At the r²SCAN+rVV10 level, amorphous Hf59La41 oxynitride with 29% N (remark: a learned potential made the glass) shows a phonon contribution to the entropy at 300 K of 2.81 k_B per atom and a zero-point energy of 59.6 meV atom⁻¹.
According to r2SCAN meta-GGA, amorphous Fe76Hf16Cr8 (remark: a learned potential made the glass) has a phonon contribution to the entropy at 300 K of 3.88 k_B per atom and a zero-point energy of 33.2 meV atom⁻¹.
At the r²SCAN+rVV10 level, non-crystalline Ta$_{0.68}$Al$_{0.16}$Zr$_{0.16}$O$_x$ (remark: a learned potential made the glass) shows a phonon contribution to the entropy at 300 K of 2.29 k_B per atom and a zero-point energy of 74.2 meV atom⁻¹.
At the r2SCAN meta-GGA level, a-Fe–Y–Si (61 at.% Fe, 21 at.% Y and 18 at.% Si) (remark: a learned potential made the glass) shows a phonon contribution to the entropy at 300 K of 3.72 k_B per atom and a zero-point energy of 35.9 meV atom⁻¹.
According to r²SCAN+rVV10, non-crystalline As–Te–Se (45 at.% As, 29 at.% Te and 26 at.% Se) (remark: a learned potential made the glass) has a phonon contribution to the entropy at 300 K of 5.32 k_B per atom and a zero-point energy of 23.5 meV atom⁻¹.
At the r²SCAN+rVV10 level, non-crystalline Sb–Se–S (15 at.% Sb, 51 at.% Se and 34 at.% S) (remark: a learned potential made the glass) shows a phonon contribution to the entropy at 300 K of 4.91 k_B per atom and a zero-point energy of 29.1 meV atom⁻¹.
According to r²SCAN+rVV10, non-crystalline As–Te–Se (50 at.% As, 16 at.% Te and 34 at.% Se) (remark: a learned potential made the glass) has a phonon contribution to the entropy at 300 K of 5.11 k_B per atom and a zero-point energy of 25.1 meV atom⁻¹.
According to r²SCAN+rVV10, non-crystalline Al-Si-O-N (cation ratio Al:Si = 74:26, N/(N+O) = 0.11) (remark: a learned potential made the glass) has a phonon contribution to the entropy at 300 K of 1.55 k_B per atom and a zero-point energy of 95.8 meV atom⁻¹.
At the r²SCAN+rVV10 level, non-crystalline Ga$_{0.51}$Si$_{0.29}$W$_{0.2}$O$_x$ (remark: a learned potential made the glass) shows a phonon contribution to the entropy at 300 K of 2.25 k_B per atom and a zero-point energy of 82.3 meV atom⁻¹.
At the r²SCAN+rVV10 level, non-crystalline Si–B–O–H (22 at.% Si, 56 at.% B, 8 at.% O and 14 at.% H, 1.694 g/cc) (remark: a learned potential made the glass) shows a phonon contribution to the entropy at 300 K of 1.35 k_B per atom and a zero-point energy of 123 meV atom⁻¹.
According to r²SCAN+rVV10, amorphous In76Si24 oxide (remark: a learned potential made the glass) has a phonon contribution to the entropy at 300 K of 2.44 k_B per atom and a zero-point energy of 71.8 meV atom⁻¹.
According to r²SCAN+rVV10, non-crystalline Ge–Te–Se (11 at.% Ge, 71 at.% Te and 18 at.% Se) (remark: a learned potential made the glass) has a phonon contribution to the entropy at 300 K of 5.87 k_B per atom and a zero-point energy of 19.4 meV atom⁻¹.
At the r²SCAN+rVV10 level, non-crystalline Zr$_{0.57}$Al$_{0.32}$Nb$_{0.11}$O$_x$ (remark: a learned potential made the glass) shows a phonon contribution to the entropy at 300 K of 2.04 k_B per atom and a zero-point energy of 75.4 meV atom⁻¹.
According to r²SCAN+rVV10, non-crystalline Si–Te–Se (23 at.% Si, 51 at.% Te and 26 at.% Se) (remark: a learned potential made the glass) has a phonon contribution to the entropy at 300 K of 5.05 k_B per atom and a zero-point energy of 29.8 meV atom⁻¹.
According to r²SCAN+rVV10, non-crystalline P–Te–Se (13 at.% P, 76 at.% Te and 11 at.% Se) (remark: a learned potential made the glass) has a phonon contribution to the entropy at 300 K of 5.79 k_B per atom and a zero-point energy of 21.0 meV atom⁻¹.
At the r²SCAN+rVV10 level, non-crystalline tin indium oxide (Sn$_{0.76}$In$_{0.24}$O$_{1.88}$) (remark: a learned potential made the glass) shows a phonon contribution to the entropy at 300 K of 2.43 k_B per atom and a zero-point energy of 67.2 meV atom⁻¹.
At the r²SCAN+rVV10 level, non-crystalline SiCaO$_x$ (Si:Ca = 94:6) (remark: a learned potential made the glass) shows a phonon contribution to the entropy at 300 K of 1.72 k_B per atom and a zero-point energy of 103 meV atom⁻¹.
At the r²SCAN+rVV10 level, non-crystalline silicon titanium oxide (Ti/(Si+Ti) = 0.08) (remark: a learned potential made the glass) shows a phonon contribution to the entropy at 300 K of 1.71 k_B per atom and a zero-point energy of 103 meV atom⁻¹.
According to r2SCAN meta-GGA, a-Mg–Ti–Zr–B (40 at.% Mg, 21 at.% Ti, 18 at.% Zr and 21 at.% B) (remark: a learned potential made the glass; the alloy has partly unmixed) has a phonon contribution to the entropy at 300 K of 3.22 k_B per atom and a zero-point energy of 47.5 meV atom⁻¹.
According to r²SCAN+rVV10, non-crystalline indium gallium zinc oxide (In$_{0.56}$Ga$_{0.24}$Zn$_{0.2}$O$_{1.4}$) (remark: a learned potential made the glass) has a phonon contribution to the entropy at 300 K of 2.67 k_B per atom and a zero-point energy of 62.0 meV atom⁻¹.
At the r²SCAN+rVV10 level, non-crystalline La-Al-O-N (cation ratio La:Al = 66:34, N/(N+O) = 0.16) (remark: a learned potential made the glass) shows a phonon contribution to the entropy at 300 K of 2.73 k_B per atom and a zero-point energy of 62.1 meV atom⁻¹.
According to r2SCAN meta-GGA, amorphous iron-cobalt-boron (60 at.% Fe, 20 at.% Co and 20 at.% B) (remark: a learned potential made the glass) has a phonon contribution to the entropy at 300 K of 3.02 k_B per atom and a zero-point energy of 48.5 meV atom⁻¹.
According to r²SCAN+rVV10, non-crystalline zinc tin oxide (Zn$_{0.74}$Sn$_{0.26}$O$_{1.26}$) (remark: a learned potential made the glass) has a phonon contribution to the entropy at 300 K of 2.69 k_B per atom and a zero-point energy of 60.7 meV atom⁻¹.
According to r²SCAN+rVV10, non-crystalline Al-Si-O-N (cation ratio Al:Si = 62:38, N/(N+O) = 0.5) (remark: a learned potential made the glass) has a phonon contribution to the entropy at 300 K of 1.42 k_B per atom and a zero-point energy of 99.5 meV atom⁻¹.